Ge2 N4 Sn1 in R3m
functional: DFT (PBEsol)
elastic Debye temperature: 633.4 K

Al2 In1 Li3 S6 in I$\bar{4}$
functional: DFT (PBEsol)
elastic Debye temperature: 333.8 K

Ag7 Mo1 in I4/mmm
functional: EAM (force field)
remark: not the ground state
elastic Debye temperature: 228.8 K

Sb1 Se2 Te3 in Pm
functional: PET-OMAD-S (machine-learned potential)
elastic Debye temperature: 144.4 K